compound  space group  case  theory  remark  result
In2Ti2O7  C2/m  -  Boltzmann equation in r2SCAN  -  relative coherence contribution to the lattice thermal conductivity at 300 K (BTE, r2SCAN) 6.46 %; max/min LTC anisotropy at 300 K (DFT-r2SCAN + BTE) 1.11; 300 K lattice thermal conductivity (LTC) in the lowest-κ direction from r2SCAN Boltzmann transport calculations 5.87 W/mK; r2SCAN BTE mode-averaged phonon linewidth normalized by frequency at 300 K 3.18 %; Tr(κL)/3 (r2SCAN, T = 300 K) 6.17 W/mK
Ba3Te2Se  P-3m1, no. 164  -  r2SCAN with spin–orbit coupling  -  carrier concentration n = p in the undoped material at 900 K 1.8e+15 cm^-3
AlGaP2  I-42d, no. 122  temperature: 300, grain: 20  Boltzmann equation in r2SCAN  -  Tr(κL)/3 at 300 K from DFT (r2SCAN) and the Boltzmann transport equation 45.65 W/mK; 300 K lattice thermal conductivity (LTC) in the lowest-κ direction from r2SCAN Boltzmann transport calculations 45.19 W/mK; max/min LTC anisotropy at 300 K (DFT-r2SCAN + BTE) 1.03; r2SCAN BTE mode-averaged phonon linewidth normalized by frequency at 300 K 0.46 %; relative coherence contribution to the lattice thermal conductivity at 300 K (BTE, r2SCAN) 0.50 %; r²SCAN κl,avg at T = 300 K and grain size d = 20 nm 5.3 W/mK
MnVCl4  Imma  -  r2SCAN+U  -  V–Cl nearest-neighbor distance 2.51 Å; Mn–Cl nearest-neighbor distance 2.55 Å
Cu2GeSSe2  Cmc2_1, no. 36  -  r2SCAN  -  median of the optical transition energies 2.831 eV
Nb11Ru  Immm  -  LDA (VWN)  -  D(E) averaged from about 0.4 eV below to about 0.4 eV above EF 1.126 states/eV per atom
PdCuP  F-43m, no. 216  -  MACE-MPA-0 (machine-learned potential)  without LO-TO splitting  maximum zone-center phonon frequency (no LO-TO splitting) 220 cm^-1
Gd11Ni4In9  Cmmm  155Gd Mössbauer spectrum  r2SCAN  -  site-averaged isomer shift δIS (rel. to SmPd3 source) 0.34 mm/s
AgTe5  Cm, no. 8  -  r2SCAN+rVV10  -  abs. cross section per particle volume (small sphere in water, 400–700 nm) 11 μm²/μm³; abs. cross section per particle volume (small sphere in water, 700–1350 nm) 3.9 μm²/μm³
ZrSi2O6  C2/c  Zr on Si's site, in the growth that favours it most  r2SCAN with HSE06 band edges  -  formation energy in the +1 charge state with the Fermi level at the valence band maximum 0.83 eV; formation energy in the 0 charge state with the Fermi level at the valence band maximum 2.03 eV; formation energy in the -1 charge state with the Fermi level at the valence band maximum 8.20 eV; formation energy in the -2 charge state with the Fermi level at the valence band maximum 14.99 eV
Sc2Ge  P4/nmm  -  r2SCAN  -  Sc–Ge nearest-neighbor distance 2.80 Å; first-neighbor distance r(Sc–Sc) 2.88 Å
Al3ZnPd12  P4/mmm, no. 123  -  r2SCAN  -  interband ε2 at 0.5 eV 53; interband ε2 at 0.75 eV 33; interband ε2 at 1 eV 28; interband ε2 at 1.25 eV 23; interband ε2 at 1.5 eV 21; interband ε2 at 2 eV 31